Simulation summary

amorphous zirconium tantalum hafnium oxide (Ta/(Zr+Ta+Hf) = 0.27, Hf/(Zr+Ta+Hf) = 0.19) by r2SCAN+rVV10 (remark: a learned potential made the glass) -> high-frequency dielectric constant ε∞ 4.63, static relative permittivity 22.0
amorphous hafnium titanium zinc oxide (Ti/(Hf+Ti+Zn) = 0.27, Zn/(Hf+Ti+Zn) = 0.06) by r2SCAN+rVV10 (remark: a learned potential made the glass) -> high-frequency dielectric constant ε∞ 4.60, static relative permittivity 21.2
amorphous Si83La10Al7 oxynitride with 62% N by r2SCAN+rVV10 (remark: a learned potential made the glass) -> high-frequency dielectric constant ε∞ 3.66, static relative permittivity 9.26